Computed values

r²SCAN predicts that a (110)-oriented surface of AlZn2Ta (P4/mmm) has a surface energy of 2.09 J/m².

r²SCAN predicts that a (11-20)-oriented surface of stillwellite-type NdSiBO5 (P31) has a surface energy of 0.96 J/m².